Computed values

| Formula | Symmetry | Theory | Remark | ΔHf [eV per atom] | measured |
|---|---|---|---|---|---|
| InGa2B2Sb5 | R3m | PBEsol | - | 0.29 | - |
| intermetallic Zr₂VAg | P4/mmm, #123 | LAK | doubtful: it includes the strain energy of another functional's geometry | 0.13 | - |
| intermetallic BaMg₄Ga | Pmma, #51 | r2SCAN | - | -0.17 | - |
| Ta₂NdO₆F | Imma, #74 | r2SCAN | - | -3.40 | - |
| intermetallic NbWCo₄ | F4̄3m, #216 | LDA | doubtful: it includes the strain energy of another functional's geometry | -0.08 | - |
| CoPd2NiSi4 | Pm | PBEsol | - | -0.58 | - |
| Bi4Se4IBr2Cl | Cm | LDA | doubtful: it includes the strain energy of another functional's geometry | -0.64 | - |
| intermetallic TiMnPt₂ | I4/mmm, #139 | r2SCAN | - | -0.88 | - |
| intermetallic Sr₃Zn₇Ga₄ | C2/m, #12 | r2SCAN | - | -0.31 | - |
| Y5GeAs4 | I4/m | r2SCAN | - | -1.59 | - |
| Cu3ZnAl2 | P4/mmm | r2SCAN | - | -0.18 | - |
| Pb₄O₂SBr₂ | C2/m, #12 | MS-PBEl | - | -0.89 | - |
| lanthanum palladium antimonide LaPd₂Sb₂ | P4/nmm, #129 | r2SCAN | - | -0.95 | - |
| Ba4Tc3O12 | R-3m | r2SCAN | - | -2.39 | - |
| intermetallic Be₄CoAl | F4̄3m, #216 | r2SCAN | - | -0.34 | - |
| scandium nickel aluminum carbide Sc₃NiAl₂C | Fd3̄m, #227 | r2SCAN | - | -0.69 | - |
| Sn₁₂Ge₁₁TeO₄₈ | P1̄, #2 | B3LYP | - | -1.55 | - |
| barium copper mercury oxide Ba₃Cu₂HgO₆ | P4/mmm, #123 | r2SCAN+U | - | -1.88 | - |
| LaB₆ (lanthanum hexaboride) | Pm3̄m, #221 | r2SCAN+rVV10 | - | -0.63 | formation enthalpy -400.4 kJ/mol (298 K, solution calorimetry in Pt) |
| AlIn₂As₂Sb | Imm2, #44 | LDA | - | -0.22 | - |
| intermetallic Ti₂CoAl₃ | P6₃/mmc, #194 | r2SCAN | - | -0.46 | - |
| LaPt2Si3 | I4/mmm | r2SCAN | - | -0.91 | - |
| Hf3Ge2 | P4/mbm | SCAN | - | -0.76 | - |
| copper tin sulfide Cu₂SnS₂ | Pm, #6 | r2SCAN | - | -0.25 | - |
| Sc4InSnC2 | P-6m2 | HSE06 | - | -0.77 | - |
| Co3Sn2Ge | P6/mmm | r2SCAN | - | 0.09 | - |
| KPbMnBr6 | P-31c | r2SCAN+U+rVV10 | - | -1.15 | - |
| C16H20FeLiN | P-1 | r2SCAN+rVV10 | - | -0.04 | - |
| Ba8Pd3Pt2 | C2/m | r2SCAN | - | -0.59 | - |
| barium zinc tin silicide BaZn₂SnSi | I4mm, #107 | r2SCAN | - | -0.37 | - |
| C₁₀H₁₁BrO | P2₁, #4 | r2SCAN+rVV10 | - | -0.15 | - |
| GaZn₂SbO₆ | R3, #146 | HSE06 | - | -1.57 | - |